DFT results

crystal & symmetry & method & result \\
\hline
Co$_2$Mn$_3$Ni & P4/mmm & PBEsol & unit cell volume (6 atoms) 68.21 Å³ \\
CsCu3S4 & P6/mmm & r2SCAN+rVV10 & conventional cell volume (8 atoms) 192.2 Å³; volume per atom 24.02 Å³ \\